Computed values

r2SCAN+rVV10 with HSE06 band edges run on BaGa₂Se₄ (Cccm), antisite Se on the Ga sublattice finished: (+1/0) charge transition level above the VBM = 1.05 eV, donor ionization energy (+1/0) = 1.76 eV, acceptor ionization energy (0/−1) = 1.49 eV, (0/−1) charge transition level below the CBM = 1.32 eV, (−1/−2) charge transition level above the VBM = 2.18 eV, (−1/−2) charge transition level below the CBM = 0.63 eV
hybrid DFT (HSE06) run on Rb₂SrThS₄ (P2/m), interstitial H atom finished: (+1/−1) charge transition level above the VBM = 2.20 eV, (+1/−1) charge transition level below the CBM = 1.00 eV